First-principles data

crystal	symmetry	functional	result
Ir3PuB2	P6/mmm	HSE12s	unit cell volume (6 atoms) 79.57 Å³
Tl2Ga2SeTe3	Cmcm	PET-OMat-S (machine-learned potential)	unit cell volume 1006 Å³; number of atoms in the cell 32
Ca3SiO	Pm-3m	vdW-DF-C09	unit cell volume 101.3 Å³; number of atoms in the cell 5; volume per atom 20.27 Å³
AgCeSi2	Cmcm	r2SCAN	unit cell volume (16 atoms) 315.5 Å³
Nb2Cu3O8	P-1	r2SCAN+U	unit cell volume 149.8 Å³; number of formula units Z 1
6H-SiC	-	GFN1-xTB (tight binding)	unit cell volume 135.4 Å³; number of atoms in the cell 12; volume per atom 11.29 Å³
InGa2SbTe6	Cm	r2SCAN+D3(BJ)	unit cell volume 627.4 Å³; number of formula units Z 2; volume per atom 31.37 Å³
PbCdSTe	R3m	HSE06	unit cell volume (hexagonal axes) 649.9 Å³; number of atoms in the cell 24
GaSrF6	R-3m	r2SCAN	unit cell volume (hexagonal axes, Z = 3) 303.4 Å³
Al3Sc2YN6	Cm	PBEsol	unit cell volume 251.9 Å³; number of atoms in the cell 24
Nb2Ca3O8	C2/m	r2SCAN	unit cell volume (Z = 2) 378.9 Å³; volume per atom 14.57 Å³
Sb2AsSe2	C2/m	r2SCAN+rVV10	unit cell volume 532.0 Å³; number of atoms in the cell 20; volume per atom 26.60 Å³